We ran r²SCAN on monoclinic La3Co2Si4 (C2/m, No. 12) and found that its nearest neighbours (Co–Si) is 2.27 Å and its nearest neighbours (La–Si) is 3.09 Å.
When the K vacancy (V_K) in orthorhombic K3Na2SnP3 (Cmce, No. 64) (16g (0.17, 0.23, 0.82)) is calculated with r2SCAN+rVV10 with HSE06 band edges (remark: further charges may be stable), the transition level above valence band (0/-1) is 0.50 eV and the transition level below conduction band (0/-1) is 1.33 eV.
When antisite As on the F sublattice (As_F) in tetragonal SrZnAsF (P4/nmm, No. 129) (under the most favorable growth conditions for the defect) is calculated with r2SCAN with HSE06 band edges, the formation energy with Fermi level at valence band top (charge +2) is 2.76 eV, the formation energy with Fermi level at valence band top (charge +1) is 3.27 eV, the formation energy with Fermi level at valence band top (charge 0) is 3.85 eV and the formation energy with Fermi level at valence band top (charge -1) is 5.16 eV.
We ran r2SCAN+rVV10 with HSE06 band edges on trigonal Ni2In3(0001)/cubic AgCl(111) (remark: this method failed a lab check: a barrier's change between two metals on one substrate) and found that its electron barrier is 0.79 eV and its hole barrier is 1.57 eV.